Calculated properties

r2SCAN+rVV10 predicts that NbCo₃P₂ (#139) has a heat of formation of -0.6 eV/atom.

DFT-r2SCAN predicts that Ga4As3Sb (Amm2) has a heat of formation of -0.4 eV/atom.

SCAN predicts that InGaAsSb (#156) has a heat of formation of -0.2 eV/atom.

r2SCAN+rVV10 gives Sn₃SeS₂ (#164) a heat of formation of -0.4 eV/atom.

DFT-HSE06 gives HfVSb (#139) a heat of formation of -0.5 eV/atom.

DFT-r2SCAN gives La₃Ni₃Ir (#63) a heat of formation of -0.4 eV/atom.

DFT-PBEsol gives CaIn₂Se₄ (#227) a heat of formation of -0.8 eV/atom.

DFT-HSE06 predicts that strontium nitride (#12) has a heat of formation of -0.4 eV/atom. Experimentally, Sr3N2 (phase not stated) has a formation enthalpy of -391 kJ/mol (298 K).

DFT-r2SCAN predicts that KSm(SO₄)₂ (#2) has a heat of formation of -2.3 eV/atom.

r2SCAN+rVV10 predicts that ordered MoTe₁.₅Se₀.₅ (#187) has a heat of formation of -0.4 eV/atom.

DFT-r2SCAN predicts that RuRhAlSi (F-43m) has a heat of formation of -0.8 eV/atom.

DFT-r2SCAN gives Pd₂Pt₅Ga (#55) a heat of formation of -0.2 eV/atom.

WC gives Au5Se (P-62m) (remark: doubtful: it includes the strain energy of another functional's geometry) a heat of formation of 0.1 eV/atom.

DFT-PBEsol predicts that BaAgP (#194) has a heat of formation of -0.8 eV/atom.

r2SCAN+rVV10 gives Ba₄ZrSe₆ (#167) a heat of formation of -2.2 eV/atom.

DFT-r2SCAN gives SrMgZn₂In₂ (#164) a heat of formation of -0.3 eV/atom.

DFT-r2SCAN gives La₂RhIrP₂O₂ (#115) a heat of formation of -2.2 eV/atom.

DFT (LDA) gives CaTiNi2 (P4/mmm) a heat of formation of -0.3 eV/atom.

DFT-r2SCAN gives LuBiO₂ (#166) a heat of formation of -2.6 eV/atom.

BEEF-vdW gives Na₂Ga₂GeS₆ (#43) a heat of formation of -0.8 eV/atom.

r2SCAN+rVV10 predicts that CsRbTl₂Br₈ (#82) has a heat of formation of -1.1 eV/atom.

DFT-PBEsol gives half-Heusler ScPtSb a heat of formation of -1.2 eV/atom.

r2SCAN+U gives Sr₈MgMn₆O₂₀ (#1) a heat of formation of -2.6 eV/atom.

DFT-r2SCAN predicts that ScTaMn₂Ni₈ (#115) has a heat of formation of -0.3 eV/atom.